DFT results

r2SCAN predicts that CTi2 in P-3m1 has a volume of the conventional unit cell (Z = 1) of 39.83 Å³ and a volume per atom of 13.28 Å³.
r²SCAN+U predicts that PbBiMnO4 in P21 has a unit cell volume of 451.6 Å³, a number of formula units Z of 4 and a volume per atom of 16.13 Å³.